| Compound | Space group | Functional | Result |
|---|---|---|---|
| HoCo5P3 | Pnma, no. 62 | r²SCAN | cell volume (Z = 4) 429.8 Å³ |
| TiCoSi | P$\bar{6}$2m | MACE-MPA-0 (machine-learned potential) | cell volume 116.4 Å³; number of formula units Z 3 |
| Sc$_4$SiPS$_2$ | Cmme | PET-OMat-S (machine-learned potential) | cell volume 599.9 Å³; number of atoms in the cell 32; volume per atom 18.75 Å³ |
| Ir6Fe3Ni5 | Amm2 | GGA-PBEsol | cell volume 342.5 Å³; number of formula units Z 2 |
| ordered AlAs$_{0.4}$Sb$_{0.6}$ | R3m | PET-MAD-S 1.6 (machine-learned potential) | cell volume (hexagonal axes) 804.8 Å³; number of atoms in the cell 30; volume per atom 26.83 Å³ |
| GeTiO$_4$ | P$\bar{4}$m2 | GGA-PBEsol | cell volume 58.24 Å³; number of atoms in the cell 6; volume per atom 9.707 Å³ |
| Li$_2$FeW$_2$O$_8$ | P$\bar{1}$ | r²SCAN+U | cell volume (13 atoms) 138.3 Å³ |
| SrAl2GeO6 | P312 | r²SCAN | cell volume (10 atoms) 123.2 Å³ |